At the PBEsol level, ScTiHfN in P-3m1 (remark: without LO-TO splitting) shows a maximum zone-center phonon frequency (no LO-TO splitting) of 543 cm⁻¹.

At the r²SCAN+rVV10 level, Ce2USe4 in I-42d shows a Ce 5d electron count per atom (filled states) of 1.8, a Ce 4f electron count per atom (filled states) of 1.3, a mean energy of the filled cerium 4f states measured from the Fermi level of -0.62 eV, a U 6d electron count per atom (filled states) of 2.1, a U 5f electron count per atom (filled states) of 3.2 and a mean energy of the filled uranium 5f states measured from the Fermi level of -0.89 eV.

According to HSE06, Cs3AsTe3 in C2/c has a calculated electronic band gap of 1.40 eV.

According to r²SCAN+rVV10, CsRb2InBr2Cl2 in P2/m has an electron effective mass of 0.72 m0.

At the r²SCAN+U+rVV10 level, the cesium manganese chloride Cs<sub>6</sub>Mn<sub>3</sub>Cl<sub>14</sub> in P3 shows an average net Bader charge per Cs atom of 0.88 e, an average net Bader charge per Mn atom of 1.49 e and an average net Bader charge per Cl atom of -0.69 e.

According to r²SCAN shifted to the HSE06 gap, K<sub>2</sub>VO<sub>2</sub>F<sub>3</sub> in Pnma has an a-axis refractive index at 589 nm of 1.66, a refractive index at 589 nm for light polarized along b of 1.87 and a refractive index for 589 nm light polarised parallel to the c-axis of 1.60.

According to HSE06, the In(3d5/2) photoemission peak of In<sub>4</sub>AsP<sub>3</sub> in P-43m has a binding energy below the valence band edge of 441.17 eV.

According to r²SCAN+rVV10, the rubidium thallium tantalum bromide RbTl<sub>2</sub>TaBr<sub>8</sub> in P2/m has an electron effective mass of 2.20 m0.

According to r²SCAN+rVV10 shifted to the HSE06 gap, C<sub>7</sub>H<sub>8</sub>BNO<sub>2</sub> in P2<sub>1</sub>2<sub>1</sub>2<sub>1</sub> has a refractive index in the long-wavelength limit of 1.69, an optical dielectric constant of 2.87, a refractive index at 589 nm of 1.72, a Δn(λ → ∞) of 0.111, a birefringence at 589 nm of 0.123 and a constringence of 33.

At the HSE06 level, Ca4SbBr5 in C2/m shows a calculated smallest direct gap of 2.06 eV, a calculated band gap including spin-orbit coupling of 1.97 eV and a calculated direct gap E<sub>g</sub>,dir with spin-orbit coupling included of 2.02 eV.

At the GW (G₀W₀@r²SCAN) level, chloranil (C<sub>6</sub>Cl<sub>4</sub>O<sub>2</sub>) (+0.75% biaxial strain in the (001) plane) shows a calculated electronic band gap of 4.25 eV.

At the HSE06 level, an interstitial F atom in a-N<sub>18.18</sub>O<sub>45.45</sub>Si<sub>36.36</sub> (mean over sites, Fermi level at the valence band's top, against F2 molecules) (remark: this method failed its lab check in oxides; a learned potential made the glass; HSE06 spreads holes too much in silica) shows a defect formation enthalpy in charge state -1 of -0.04 eV.

At the r²SCAN level, Ti3CrCo2 in Cmmm shows a site-resolved magnetic moment (Cr) of 1.61 μ_B and a site-resolved magnetic moment (Co) of 1.31 μ_B.

According to PBEsol, a neutral Sn vacancy (site 1 of 2) in SnGe7 in Pm (32-atom cell, Ge-rich) has an E<sub>f</sub> of 2.32 eV.

At the r²SCAN+rVV10 level, Zr<sub>3</sub>TeI<sub>7</sub> in P3m1 shows a Zr 4d electron count per atom (filled states) of 2.9, a normalized first moment of the occupied Zr 4d projected density of states about the VBM of -2.51 eV, a Te 5s electron count per atom (filled states) of 1.8, a normalized first moment of the occupied Te 5s projected density of states about the VBM of -10.92 eV, a Te 5p electron count per atom (filled states) of 4.3 and a normalized first moment of the occupied Te 5p projected density of states about the VBM of -2.44 eV.

According to HSE06, AlSbO4 in I41md has an optical dielectric constant of 3.57, a refr. index of 1.89, a birefringence magnitude of 0.062, an electronic zero-frequency reflectivity R(0) of 0.095 and an electronic polarisability of 6.75 Å³ per formula unit.

At the r²SCAN level, HfRuCoGa in F-43m shows a DOS within ~0.2 eV of E<sub>F</sub> of 0.111 states/eV per atom.

At the r²SCANh level, the strontium indium phosphide SrIn<sub>2</sub>P<sub>2</sub> in P6<sub>3</sub>/mmc shows an E<sub>f</sub> of -0.81 eV per atom.

According to OFR2, intermetallic CaMgLaAg in F-43m has a V/N of 27.6 Å³/atom.

At the r²SCAN+rVV10 with HSE06 band edges level, an interstitial Li atom in chromium trioxide in Ama2 (remark: further charges may be stable) shows a (+1/0) charge transition level above the VBM of 2.36 eV and a (+1/0) charge transition level below the CBM of 1.05 eV.

According to r²SCAN, CaRhBN in P4/nmm has an unscreened Drude plasma energy of 4.82 eV, a lowest principal unscreened plasma frequency of 0.52 eV, a first (lowest) plasmon energy of 13.76 eV, an α<sub>s</sub> (opaque sample) of 43 % and a bandwidth of hyperbolic dispersion of 1.13 eV.

At the r²SCAN level, the (1-11) surface plane of hafnium zirconium oxide Hf<sub>3</sub>ZrO<sub>8</sub> in P1 shows a specific surface energy of 1.46 J m⁻².

At the r²SCAN+rVV10 level, Fm-3m Pd(100) on P-1 Nb2Se9(001) shows a shortest interatomic distance across the interface of 2.37 Å and an interfacial dipole of -0.28 eV.

According to r²SCAN, intermetallic Zr<sub>2</sub>AgGa<sub>2</sub> in P4/mbm has a V<sub>zz</sub> at the Zr nucleus of -7.00 ×10²¹ V/m², an asymmetry parameter η of the Zr EFG tensor of 0.18, a size of the Zr NMR quadrupolar coupling C<sub>Q</sub> of 29.8 MHz, a highest-frequency Zr NQR line of 8.88 MHz, a V<sub>zz</sub> at the Ag nucleus of -1.92 ×10²¹ V/m² and an asymmetry parameter η of the Ag EFG tensor of 0.00.

At the r²SCAN+rVV10 level, TlBr<sub>2</sub>F in C2/m shows a ΔE<sub>hull</sub> of 43 meV atom⁻¹, a cohesive energy E<sub>c</sub> of 2.58 eV per atom, a calculated density of 5.43 g/cm^3 and a DFT+SOC formation energy of -1.007 eV per atom.

According to PBEsol, with HSE06's band energies, rhombohedral perovskite BiAlO<sub>3</sub> has a relative contribution of acoustic phonons to the resistivity for conduction electrons, to the nearest 5 per cent of 20 %, a momentum relaxation time τ<sub>m</sub> of electrons of 18 fs, an electron mobility μ<sub>e</sub> along the most favorable axis, from full electron–phonon matrix elements of 67 cm²/Vs, an n-type Seebeck coefficient magnitude predicted by that model for 10¹⁸ carriers/cm³ of 440 μV K⁻¹, a HSE06 electron DOS effective mass of 1.09 m0 and a basal-plane electron mobility (tetragonal, trigonal or hexagonal crystal) of 67 cm²/Vs.

At the r²SCAN+rVV10 and r²SCAN level, chalcopyrite MgSnAs<sub>2</sub> in I-42d shows a Raman shift of the strongest line of 181 cm⁻¹, an area % of the strongest Raman peak of 30, a scattering efficiency per unit path length and solid angle of the strongest Raman peak of 3300 ×10⁻⁹ per cm per sr, a total Raman scattering efficiency of 11000 ×10⁻⁹ per cm per sr and an average high-frequency dielectric constant ε<sub>∞</sub> of 9.63.

At the DD-RSH-CAM level, the N vacancy in Al<sub>3</sub>O<sub>3</sub>N in R-3m (remark: further charges may be stable) shows a (0/-1) charge transition level above the VBM of 6.74 eV, a (0/-1) charge transition level below the CBM of 0.57 eV, a (-1/-3) charge transition level above the VBM of 6.99 eV and a (-1/-3) charge transition level below the CBM of 0.32 eV.

According to r²SCAN, intermetallic CaPt<sub>4</sub>Zn<sub>8</sub> in I4/mmm has a plasma frequency of 5.72 eV, a Fermi velocity v<sub>F</sub> (rms) of 7.63 ×10⁵ m/s, a bulk resistivity × electron mean free path of 12.2 ×10⁻¹⁶ Ω m², an ω<sub>p</sub>,min of 4.50 eV, a maximum Drude plasma frequency of 6.24 eV and a ρ × λ (best axis) of 10.3 ×10⁻¹⁶ Ω m².

According to r²SCAN+U, K<sub>2</sub>Cu(CO<sub>3</sub>)<sub>2</sub> in Fdd2 has a Curie point of 6.5 K, a T<sub>ord</sub> (mean field) of 10 K, an asymptotic Curie temperature of 10 K, a magnon bandwidth of 11 meV, a spin-wave exchange stiffness D of 18 meV Å² and a micromagnetic exchange stiffness of 0.05 pJ/m.

At the r²SCAN level, Pt<sub>5</sub>GeSb in P4/mmm shows a ρλ along the worst axis of 16.3 ×10⁻¹⁶ Ω m².

At the r²SCAN+U level, Cu<sub>3</sub>Cr(PO<sub>4</sub>)<sub>4</sub> in Pm shows an average spin moment m<sub>s</sub> per Cr site including the moments it induces of 2 μ_B.